When CaThGa$_{4}$ [#191] is calculated with DFT (PBEsol), the crystallographic density D$_{x}$ is 6.97 g/cm³ and the total DOS at the Fermi energy is 0.35 per eV per atom.
We ran r2SCAN+U on Mn3O5 [C2/c] and found that its crystallographic density D$_{x}$ is 4.96 g/cm³ and its total DOS at the Fermi energy is 0.229 per eV per atom.
When Nd$_{2}$Rh$_{2}$AuSi$_{3}$ [#38] is calculated with DFT (r2SCAN), the crystallographic density D$_{x}$ is 8.58 g/cm³, the energy relative to competing phases is -1 meV per atom and the total DOS at the Fermi energy is 0.42 per eV per atom.
When La3Th5P8 [R-3m] is calculated with DFT (r2SCAN), the crystallographic density D$_{x}$ is 7.24 g/cm³, the energy relative to competing phases is 2 meV per atom, the energy of cohesion is 6.08 eV atom⁻¹ and the total DOS at the Fermi energy is 0.44 per eV per atom.
We ran DFT (r2SCAN) on TaVC$_{2}$ [#194] and found that its crystallographic density D$_{x}$ is 10.57 g/cm³, its energy of cohesion is 7.54 eV atom⁻¹ and its total DOS at the Fermi energy is 0.20 per eV per atom.
When triclinic zinc molybdenum oxide is calculated with DFT (r2SCAN), the crystallographic density D$_{x}$ is 4.34 g/cm³, the energy relative to competing phases is -24 meV per atom and the energy of cohesion is 5.06 eV atom⁻¹. Experimentally, ZnMoO4 (P-1) has a density of 4.34 g/cm³.
When WO3 [P-62m] is calculated with r2SCAN+rVV10, the crystallographic density D$_{x}$ is 6.43 g/cm³, the energy relative to competing phases is 33 meV per atom and the energy of cohesion is 6.54 eV atom⁻¹. Measurements on WO3 (P21/c) find a cohesive energy of 2439.8 kJ/mol (atomisation enthalpy at 298 K). Measurements on WO3 (monoclinic, P21/c) find a density of 7.2 g/cm³.
When KIO4 [I41/amd] is calculated with DFT (r2SCAN), the crystallographic density D$_{x}$ is 3.21 g/cm³ and the energy of cohesion is 2.95 eV atom⁻¹. When KIO4 (tetragonal, I41/a) is measured, the density is 3.62 g/cm³ (298 K).
We ran DFT (r2SCAN) on cupric selenide [#129] and found that its crystallographic density D$_{x}$ is 6.04 g/cm³, its energy of cohesion is 3.34 eV atom⁻¹ and its total DOS at the Fermi energy is 0.712 per eV per atom. In experiments on CuSe (P63/mmc), the cohesive energy is 603 kJ/mol (heats of formation). In experiments on CuSe (klockmannite, P63/mmc), the density is 5.99 g/cm³ (natural mineral).
When Pd5SbP [P4/mmm] is calculated with DFT (r2SCAN), the crystallographic density D$_{x}$ is 10.29 g/cm³, the energy relative to competing phases is 8 meV per atom, the energy of cohesion is 4.25 eV atom⁻¹ and the total DOS at the Fermi energy is 0.60 per eV per atom.
We ran DFT (r2SCAN) on Co4H [Pm-3m] and found that its crystallographic density D$_{x}$ is 8.75 g/cm³, its energy of cohesion is 4.17 eV atom⁻¹ and its total DOS at the Fermi energy is 0.61 per eV per atom.
When TlI$_{3}$Cl$_{6}$ [#148] is calculated with DFT (r2SCAN), the crystallographic density D$_{x}$ is 3.30 g/cm³, the energy relative to competing phases is 42 meV per atom and the energy of cohesion is 1.80 eV atom⁻¹.
We ran r2SCAN+rVV10 on Li$_{2}$Al$_{2}$SeS$_{3}$ [#7] and found that its crystallographic density D$_{x}$ is 2.47 g/cm³, its energy relative to competing phases is 5 meV per atom and its energy of cohesion is 4.24 eV atom⁻¹.
When K4Sr2Sb2O [I4/mmm] is calculated with DFT (r2SCAN), the crystallographic density D$_{x}$ is 3.57 g/cm³, the energy relative to competing phases is 58 meV per atom and the energy of cohesion is 2.84 eV atom⁻¹.
We ran DFT (r2SCAN) on K$_{2}$RhS$_{2}$ [#71] and found that its crystallographic density D$_{x}$ is 3.38 g/cm³, its energy relative to competing phases is 31 meV per atom and its energy of cohesion is 3.59 eV atom⁻¹.
When NbO$_{2}$(ClO$_{2}$) [#5] is calculated with r2SCAN+rVV10, the crystallographic density D$_{x}$ is 3.62 g/cm³, the energy relative to competing phases is 231 meV per atom and the energy of cohesion is 4.78 eV atom⁻¹.